Calculated properties

- Mg2Co3O8 [P-1]: HSE06 highest Co on-site moment magnitude within atom-centered spheres 0.93 μ_B, highest O on-site moment magnitude within atom-centered spheres 0.19 μ_B
- Mo4SeTe7 [P3m1]: LDA direction-averaged hole mass mh (harmonic mean) 1.639 mₑ